Q: What does DFT (PBEsol) give for monoclinic cobalt monogermanide?
A: The unit cell volume is 205.2 Å³ and the number of atoms in the cell is 16.

Q: What does PBE+U give for Ba3MgCrO6 (C2/c)?
A: The unit cell volume (44 atoms) is 675.4 Å³.

Q: What does PET-OMat-S (machine-learned potential) give for ordered Sn0.5Ge0.5S (Cm)?
A: The unit cell volume is 187.0 Å³ and the number of atoms in the cell is 8.

Task: estimate the r2SCAN meta-GGA result for Ge3SiO8 (P2).
Answer: unit cell volume 105.3 Å³ and number of formula units Z 1

Task: estimate the optB88-vdW result for CaIn2Se4 (I422).
Answer: unit cell volume 397.6 Å³ and number of atoms in the cell 14

Task: estimate the DFT (PBEsol) result for LiIrSn2 (Fm-3m).
Answer: unit cell volume (16 atoms) 276.6 Å³ and volume per atom 17.29 Å³

Task: estimate the r2SCAN meta-GGA result for Y3AuIn2 (P4/mmm).
Answer: unit cell volume 152.5 Å³ and number of atoms in the cell 6

Task: estimate the r2SCAN meta-GGA result for Co2Pt3 (I4/mmm).
Answer: unit cell volume (Z = 2) 137.5 Å³

Q: What does DFT (PBEsol) give for KCuFCl2 (I4/mcm)?
A: The unit cell volume (20 atoms) is 380.0 Å³.

Q: What does r2SCAN meta-GGA give for ZrIn2Al (I-4m2)?
A: The unit cell volume is 166.3 Å³, the number of formula units Z is 2 and the volume per atom is 20.79 Å³.

Q: What does DFT-LDA give for NiSn (C2/m)?
A: The unit cell volume is 250.7 Å³ and the number of atoms in the cell is 16.

Q: What does CHGNet 0.3.0+D3(BJ) (machine-learned potential) give for K2PtI6 (P4/mnc)?
A: The unit cell volume is 641.6 Å³ and the number of formula units Z is 2.

Q: What does DFT-LDA give for antimony telluride (Sb2Te3) (Pnma)?
A: The unit cell volume (20 atoms) is 640.2 Å³.

Task: estimate the DFT-LDA result for CuIn (R-3m).
Answer: unit cell volume (hexagonal axes, 6 atoms) 99.82 Å³

Task: estimate the r2SCAN meta-GGA result for RbScS2 (R-3m).
Answer: unit cell volume (hexagonal axes, 12 atoms) 292.2 Å³

Q: What does HSE06+D3 give for Cu2CdSnTe3S (Cm)?
A: The unit cell volume is 425.0 Å³, the number of formula units Z is 2 and the volume per atom is 26.56 Å³.

Task: estimate the r2SCAN meta-GGA result for SrAl2S2Se2 (Cccm).
Answer: unit cell volume 712.7 Å³, number of formula units Z 4 and volume per atom 25.45 Å³

Q: What does MACE-MPA-0 (machine-learned potential) give for Mn2Al2PbSi (P4mm)?
A: The unit cell volume is 98.85 Å³ and the number of formula units Z is 1.

Q: What does r2SCAN+rVV10 give for Rb2In3 (I4/mmm)?
A: The unit cell volume (Z = 4) is 741.4 Å³.

Q: What does DFT-LDA give for YSbO4 (I41/amd)?
A: The unit cell volume (Z = 4) is 340.1 Å³ and the volume per atom is 14.17 Å³.

Q: What does DFT (PBEsol) give for beta-magnesium molybdate?
A: The unit cell volume is 642.0 Å³, the number of formula units Z is 8 and the volume per atom is 13.37 Å³.

Q: What does DFT-LDA give for B19 TiPd?
A: The unit cell volume (4 atoms) is 58.60 Å³.

Task: estimate the PET-OMAD-S (machine-learned potential) result for Tl3AsS3 (R3m).
Answer: unit cell volume (hexagonal axes) 536.4 Å³ and number of formula units Z 3

Task: estimate the WC result for Ga2AlSb3 (I-4m2).
Answer: unit cell volume (Z = 2) 345.1 Å³